HSE run on FeYF6(100) surface (space group C2/m, monoclinic), 13.1 Å film finished: surface EA = 7.36 eV
r²SCAN+rVV10 run on (NH4)2Pt(C2O4)2·2H2O (space group P21/c, monoclinic) finished: mean Bader basin volume V_Bader of N = 15.2 Å³, mean Bader basin volume V_Bader of H = 2.4 Å³, mean Bader basin volume V_Bader of Pt = 22.2 Å³, mean Bader basin volume V_Bader of C = 4.7 Å³, mean Bader basin volume V_Bader of O = 16.2 Å³
r²SCAN+rVV10 run on SiO2(100) [P41212] on top of cubic InP(110) finished: shortest distance across the interface = 1.67 Å
an optimally tuned hybrid (PBE-based) run on W2Li3N5 (space group I41, tetragonal) finished: tuned short-range exact-exchange admixture = 18.0 %, position variance ⟨r²⟩ − ⟨r⟩² of the tuning Wannier function = 1.69 Å²
r²SCAN run on Zn9Ni4Ca(100) surface (space group I4/mcm, tetragonal), slab: large finished: energy of carbon adsorption with the regularized-restored SCAN (r²SCAN) functional = 2.37 eV, energy of oxygen adsorption with the regularized-restored SCAN (r²SCAN) functional = -0.87 eV, difference in adsorption energies (C minus O) at the r²SCAN level = 3.24 eV
PET-OMAD-S (machine-learned potential) run on Sr2Pt6BC (space group P4mm), 1 + 1 superlattice finished: c44 = 45.78 GPa, νH = 0.349, aggregate compressional wave velocity VP = 4.091 km/s, aggregate shear-wave velocity VS = 1.971 km/s, elastic Debye temperature θD = 261.7 K
HSE06 with spin–orbit coupling run on RuBiSe (space group P21/c, monoclinic) finished: Seebeck coefficient along the most conductive principal axis at 600 K without doping = 1 μV K⁻¹, Seebeck coefficient along the most conductive principal axis at 900 K without doping = -213 μV K⁻¹, Seebeck coefficient S of the undoped material at 600 K along the axis of second-highest conductivity = -222 μV K⁻¹, Seebeck coefficient S of the undoped material at 900 K along the axis of second-highest conductivity = -40 μV K⁻¹, undoped Seebeck coefficient along the third-best conducting direction at 600 K = 372 μV K⁻¹, undoped Seebeck coefficient along the third-best conducting direction at 900 K = 190 μV K⁻¹
r²SCAN run on InIrMg2Ba (space group P4/mmm, tetragonal) finished: mean Bader basin volume V_Bader of Ba = 31.5 Å³, mean Bader basin volume V_Bader of Mg = 10.7 Å³, mean Bader basin volume V_Bader of Ir = 52.5 Å³, mean Bader basin volume V_Bader of In = 30.6 Å³
r²SCAN run on Pt3NiY2Ge4 (space group P-4m2, tetragonal) finished: DOS at the Fermi level = 0.59 per eV per atom
r²SCAN+rVV10 run on Bi3SnAg4Ba2 (space group P-4m2, tetragonal) finished: mean atomic volume = 28.2 Å^3/atom
r²SCAN run on NiZr6Sb2(21-30) surface (space group P-62m, hexagonal), no spin finished: surface formation energy = 1.70 J/m²
PET-OMat-S (machine-learned potential) run on Ti8Si (space group I4/mmm), (100) surface, 17.2 Å film finished: surface formation energy = 1.88 J/m²
GLLB-SC run on ZnCd3Mg2S6 (space group C222, orthorhombic) finished: average electron effective mass = 0.23 m0
GGA-PBEsol run on VAu (space group P4/nmm), at 4 GPa (remark: without LO-TO splitting) finished: maximum zone-center phonon frequency (no LO-TO splitting) = 229 cm^-1
PBEsol+DMFT run on VZr4B3N2 (space group R-3m, rhombohedral), on the lattice of Zr4VC3N2 finished: largest local d moment surviving at long times in the paramagnet = 0.036 μ_B, maximum equal-time d-shell moment = 1.649 μ_B, mass enhancement m*/m = 1.040
r²SCAN run on Lu3AlO6 (space group Cmc21) finished: frequency of the highest polar LO mode = 808 cm^-1
r²SCAN run on SnCaCs2F6 (space group Fm-3m, cubic) finished: DOS effective mass md* of the conduction band = 3.4 m0, effective density of states in the conduction band at 300 K = 1.6e+20 cm^-3, energy separation to the next conduction band = 0.15 eV, hole effective mass mp* = 2.2 m0, m*_DOS,h = 4.9 m0, effective valence band density of states (300 K) = 2.7e+20 cm^-3
r²SCAN with HSE06 band edges run on YAs deposited on 6H-SiC(000-1) (remark: this method failed its lab check) finished: n-type Schottky barrier height = 2.72 eV, p-type Schottky barrier height = 0.19 eV
r²SCAN+rVV10 with HSE06 band edges run on boron thiophosphate (space group I222, orthorhombic), As replacing S, in the growth that favours it most finished: formation energy E_f of the defect with charge +1 for a Fermi level at the top of the valence band = 1.36 eV, formation energy E_f of the defect with charge 0 for a Fermi level at the top of the valence band = 2.14 eV, formation energy E_f of the defect with charge -1 for a Fermi level at the top of the valence band = 4.28 eV
r²SCAN run on dizinc titanate (space group Fd-3m, cubic) finished: mean Bader basin volume V_Bader of Zn = 8.4 Å³, mean Bader basin volume V_Bader of Ti = 8.3 Å³, mean Bader basin volume V_Bader of O = 12.5 Å³
PBEsol with spin–orbit coupling run on HgSb2 (space group P-3m1, trigonal) finished: superconducting gap Δ = 0.33 meV, relative variation of the superconducting energy gap Δ = 38 %, λL = 44 nm, coherence length in the superconducting state = 380 nm, renormalized Sommerfeld coefficient γ0(1 + λep) = 4.4 mJ/(K² mol of formula units), total DOS at the Fermi level (both spins) = 0.36 per eV per atom
r²SCAN run on GaSiP (space group R3m, rhombohedral) finished: ΔEf = -0.32 eV per atom
r²SCAN with HSE06 band edges run on sulvanite VCu3S4 (space group P-43m, cubic), Si replacing vanadium, in the growth that favours it most finished: formation energy E_f of the defect with charge +1 for a Fermi level at the top of the valence band = 2.34 eV, formation energy E_f of the defect with charge 0 for a Fermi level at the top of the valence band = 1.49 eV, formation energy E_f of the defect with charge -1 for a Fermi level at the top of the valence band = 2.29 eV
GGA-PBEsol run on VCrPt4 (space group Pmmm), +3% uniaxial strain along [010], other dimensions held finished: softest optical mode frequency at q = 0 (negative if unstable) = 67.30 cm^-1